{"formula": "ScCrAsO6", "sg": "P42nm", "xc": "hybrid DFT (HSE06)", "calculated E_g^dir [eV]": 1.64}
{"formula": "C6H10", "sg": "No. 2", "xc": "hybrid DFT (HSE06)", "calculated E_g^dir [eV]": 5.85, "calculated E_g (with SOC) [eV]": 5.84}
{"formula": "ScTaO4", "sg": "P21/c", "xc": "hybrid DFT (HSE06)", "calculated E_g^dir [eV]": 4.21, "calculated E_g (with SOC) [eV]": 4.20, "calculated minimum vertical band gap in the presence of SOC [eV]": 4.20}
{"formula": "Fe1 O6 Pb2 Zn1", "sg": "No. 146", "xc": "hybrid DFT (HSE06)", "calculated E_g^dir [eV]": 0.67}
{"formula": "Cl6 Mg2 Sc1", "sg": "No. 2", "xc": "r²SCAN+rVV10", "calculated E_g^dir [eV]": 1.00}
{"formula": "C18H16Ge", "sg": "No. 15", "xc": "hybrid DFT (HSE06)", "calculated E_g^dir [eV]": 4.45, "calculated E_g (with SOC) [eV]": 4.43}
{"formula": "Cr3 Mo1 Na3 O8", "sg": "No. 12", "xc": "hybrid DFT (HSE06)", "calculated E_g^dir [eV]": 1.65}
{"formula": "MnHfTaO6", "sg": "P42nm", "xc": "r²SCAN+U", "calculated E_g^dir [eV]": 1.26, "calculated E_g (with SOC) [eV]": 1.24}
{"formula": "Ho1 La2 Te6 Tl3", "sg": "No. 12", "xc": "hybrid DFT (HSE06)", "remark": "4f levels left out", "calculated E_g^dir [eV]": 1.82}
{"formula": "Cs1 O2 Pb1", "sg": "No. 5", "xc": "DFT (r2SCAN)", "calculated E_g^dir [eV]": 1.93}
{"formula": "C18H14F4N2O2", "sg": "P-1", "xc": "hybrid DFT (HSE06)", "calculated E_g^dir [eV]": 3.88, "calculated E_g (with SOC) [eV]": 3.84}
{"formula": "chalcopyrite GaAlAs2", "sg": "No. 122", "xc": "DFT (r2SCAN)", "calculated E_g^dir [eV]": 1.79}
{"formula": "Cl1 H2 Y1", "sg": "No. 166", "xc": "hybrid DFT (HSE06)", "calculated E_g^dir [eV]": 2.66, "calculated E_g (with SOC) [eV]": 2.46}
{"formula": "CaN2I2", "sg": "C2/m", "xc": "hybrid DFT (HSE06)", "calculated E_g^dir [eV]": 5.57, "calculated E_g (with SOC) [eV]": 4.53, "calculated minimum vertical band gap in the presence of SOC [eV]": 5.27}
{"formula": "Li3Bi3Si2O10", "sg": "Pc", "xc": "DFT (r2SCAN)", "calculated E_g^dir [eV]": 3.88}
{"formula": "Li3SmS3", "sg": "R-3", "xc": "hybrid DFT (HSE06)", "remark": "4f levels left out", "calculated E_g^dir [eV]": 4.10}
{"formula": "Na1 Sb1 Se2", "sg": "No. 166", "xc": "hybrid DFT (HSE06)", "calculated E_g^dir [eV]": 1.38, "measured": "Na1 Sb1 Se2 (Fm-3m): band gap 1.3 eV (298 K, approximate)"}
{"formula": "Br8 Ca1 Mn3", "sg": "No. 166", "xc": "hybrid DFT (HSE06)", "calculated E_g^dir [eV]": 4.41}
{"formula": "Ce2 Se6 Tl3 U1", "sg": "No. 12", "xc": "hybrid DFT (HSE06)", "calculated E_g^dir [eV]": 1.54}
{"formula": "RbAcSnS4", "sg": "P21/m", "xc": "hybrid DFT (HSE06)", "calculated E_g^dir [eV]": 3.34, "calculated E_g (with SOC) [eV]": 3.27, "calculated minimum vertical band gap in the presence of SOC [eV]": 3.33}
{"formula": "Al1 C1 N1 O2", "sg": "No. 15", "xc": "DFT (r2SCAN)", "calculated E_g^dir [eV]": 4.38}
{"formula": "B1 Cr1 F5", "sg": "No. 15", "xc": "hybrid DFT (HSE06)", "calculated E_g^dir [eV]": 4.15}
{"formula": "ZrSnGe2O7", "sg": "C2", "xc": "hybrid DFT (HSE06)", "calculated E_g^dir [eV]": 4.16, "calculated E_g (with SOC) [eV]": 4.07, "calculated minimum vertical band gap in the presence of SOC [eV]": 4.13}
{"formula": "Ag1 Cd1 I3", "sg": "No. 148", "xc": "hybrid DFT (HSE06)", "calculated E_g^dir [eV]": 2.92, "crystallographic density D_x [g/cm3]": 5.16, "E_compound − E_competing phases [meV per atom]": 42}
{"formula": "Li2(OH)At", "sg": "Pnma", "xc": "hybrid DFT (HSE06)", "calculated E_g^dir [eV]": 4.33, "calculated E_g (with SOC) [eV]": 3.49, "calculated minimum vertical band gap in the presence of SOC [eV]": 3.49}
{"formula": "Rb2NaPaS4", "sg": "P2/m", "xc": "r²SCAN+rVV10", "calculated E_g^dir [eV]": 1.94, "calculated E_g (with SOC) [eV]": 1.62}
{"formula": "Co2 La1 O12 Sr3 Ta2", "sg": "No. 6", "xc": "hybrid DFT (HSE06)", "calculated E_g^dir [eV]": 1.99, "calculated E_g (with SOC) [eV]": 1.93}
{"formula": "C18H18Eu2N2O22", "sg": "No. 2", "xc": "hybrid DFT (HSE06)", "calculated E_g^dir [eV]": 2.82}
{"formula": "Ca4 Ra1 Te5", "sg": "No. 12", "xc": "hybrid DFT (HSE06)", "calculated E_g^dir [eV]": 2.82, "calculated E_g (with SOC) [eV]": 1.99, "calculated minimum vertical band gap in the presence of SOC [eV]": 2.57}
{"formula": "At2 Fr1 K1", "sg": "No. 166", "xc": "hybrid DFT (HSE06)", "calculated E_g^dir [eV]": 3.76, "calculated E_g (with SOC) [eV]": 2.84, "calculated minimum vertical band gap in the presence of SOC [eV]": 2.84}
{"formula": "PbPoO3", "sg": "Cc", "xc": "hybrid DFT (HSE06)", "calculated E_g^dir [eV]": 3.56}
{"formula": "C26H28N6", "sg": "No. 2", "xc": "hybrid DFT (HSE06)", "calculated E_g^dir [eV]": 4.51, "calculated E_g (with SOC) [eV]": 4.49}